First-principles data

1. Ba₄YCuW₂O₁₂ (space group P4/mmm, tetragonal): r2SCAN meta-GGA principal EFG component Vzz at the Ba site -1.51 ×10²¹ V/m², EFG asymmetry parameter η at the Ba site 0.03, Ba quadrupolar coupling magnitude 8.60 MHz, highest-frequency Ba NQR line 4.30 MHz, principal EFG component Vzz at the Y site 0.98 ×10²¹ V/m², EFG asymmetry parameter η at the Y site 0.00
2. Ba₂Ti₂O₅ (space group P4/mmm, tetragonal): r2SCAN+U principal EFG component Vzz at the Ti site 3.86 ×10²¹ V/m², EFG asymmetry parameter η at the Ti site 0.00, Ti quadrupolar coupling magnitude 23.0 MHz, highest-frequency Ti NQR line 4.94 MHz
3. Bi₂OSF₂ (space group Pmc2₁, orthorhombic): r2SCAN+rVV10 principal EFG component Vzz at the O site -5.84 ×10²¹ V/m², EFG asymmetry parameter η at the O site 0.34, O quadrupolar coupling magnitude 3.62 MHz, highest-frequency O NQR line 1.06 MHz, principal EFG component Vzz at the S site 2.59 ×10²¹ V/m², EFG asymmetry parameter η at the S site 0.65
4. Nb4FeRu5 (space group C2/m): r2SCAN meta-GGA principal EFG component Vzz at the Fe site 2.39 ×10²¹ V/m², EFG asymmetry parameter η at the Fe site 0.65
5. Sr(HF₂)₂ (space group Fddd, orthorhombic): r2SCAN meta-GGA principal EFG component Vzz at the Sr site 1.71 ×10²¹ V/m², EFG asymmetry parameter η at the Sr site 0.08, Sr quadrupolar coupling magnitude 12.6 MHz, highest-frequency Sr NQR line 2.10 MHz, principal EFG component Vzz at the H site 0.87 ×10²¹ V/m², EFG asymmetry parameter η at the H site 0.00
6. Ti₈MnGa₂ (space group Immm, orthorhombic): r2SCAN meta-GGA principal EFG component Vzz at the Mn site 5.18 ×10²¹ V/m², EFG asymmetry parameter η at the Mn site 0.55, Mn quadrupolar coupling magnitude 41.3 MHz, highest-frequency Mn NQR line 11.8 MHz, principal EFG component Vzz at the Ga site 2.39 ×10²¹ V/m², EFG asymmetry parameter η at the Ga site 0.82
7. Ca₃Ni₇Sn₂ (space group R3̄m, rhombohedral): r2SCAN meta-GGA principal EFG component Vzz at the Sn site -13.0 ×10²¹ V/m², EFG asymmetry parameter η at the Sn site 0.00
8. HoCrO4 (space group I4122): r2SCAN+U principal EFG component Vzz at the Cr site 10.6 ×10²¹ V/m², EFG asymmetry parameter η at the Cr site 0.31, Cr quadrupolar coupling magnitude 38.6 MHz, highest-frequency Cr NQR line 19.6 MHz, principal EFG component Vzz at the O site -4.23 ×10²¹ V/m², EFG asymmetry parameter η at the O site 0.98
9. LaCu₁₀Ag (space group Pmmm, orthorhombic): r2SCAN meta-GGA principal EFG component Vzz at the La site 7.05 ×10²¹ V/m², EFG asymmetry parameter η at the La site 0.07, La quadrupolar coupling magnitude 35.1 MHz, highest-frequency La NQR line 7.52 MHz, principal EFG component Vzz at the Ag site 5.34 ×10²¹ V/m², EFG asymmetry parameter η at the Ag site 0.14
10. ε-Ti₂N: r2SCAN meta-GGA principal EFG component Vzz at the Ti site 5.11 ×10²¹ V/m², EFG asymmetry parameter η at the Ti site 0.68, Ti quadrupolar coupling magnitude 30.5 MHz, highest-frequency Ti NQR line 6.22 MHz, principal EFG component Vzz at the N site 0.34 ×10²¹ V/m², EFG asymmetry parameter η at the N site 0.03
11. Y3PtTe (space group P21/m): r2SCAN+rVV10 principal EFG component Vzz at the Te site 12.0 ×10²¹ V/m², EFG asymmetry parameter η at the Te site 0.08
12. Ba₂Sr₃Al₅Sn (space group P6̄m2, hexagonal): r2SCAN meta-GGA principal EFG component Vzz at the Ba site -2.55 ×10²¹ V/m², EFG asymmetry parameter η at the Ba site 0.00, Ba quadrupolar coupling magnitude 14.6 MHz, highest-frequency Ba NQR line 7.28 MHz, principal EFG component Vzz at the Sn site 5.11 ×10²¹ V/m², EFG asymmetry parameter η at the Sn site 0.00
13. Ca₂TaPt₃Si₄ (space group P4̄m2, tetragonal): r2SCAN meta-GGA principal EFG component Vzz at the Ca site 0.95 ×10²¹ V/m², EFG asymmetry parameter η at the Ca site 0.69, Ca quadrupolar coupling magnitude 0.942 MHz, highest-frequency Ca NQR line 0.192 MHz, EFG asymmetry parameter η at the Ta site 0.00
14. MgCuSi (space group C2/m, monoclinic): r2SCAN meta-GGA principal EFG component Vzz at the Mg site 0.52 ×10²¹ V/m², EFG asymmetry parameter η at the Mg site 0.67, Mg quadrupolar coupling magnitude 2.48 MHz, highest-frequency Mg NQR line 0.694 MHz, principal EFG component Vzz at the Cu site -1.85 ×10²¹ V/m², EFG asymmetry parameter η at the Cu site 0.97
15. CaMgIn₂ (space group P4/mmm, tetragonal): r2SCAN meta-GGA principal EFG component Vzz at the Ca site -0.90 ×10²¹ V/m², EFG asymmetry parameter η at the Ca site 0.00, Ca quadrupolar coupling magnitude 0.889 MHz, highest-frequency Ca NQR line 0.191 MHz, principal EFG component Vzz at the Mg site -0.15 ×10²¹ V/m², EFG asymmetry parameter η at the Mg site 0.00
16. K₂Pa₂NpSe₆ (space group C2/m, monoclinic): r2SCAN+rVV10 principal EFG component Vzz at the K site -1.14 ×10²¹ V/m², EFG asymmetry parameter η at the K site 0.06, K quadrupolar coupling magnitude 1.67 MHz, highest-frequency K NQR line 0.833 MHz